crystal	space group	theory	remark	net moment per formula unit [μB]
V₂Si₃C₃H₂S₄	P3m1	DFT-r2SCAN	the magnetic order is undecided	0.02
MgSbF₅	P2₁/c	r2SCAN+rVV10	-	0.00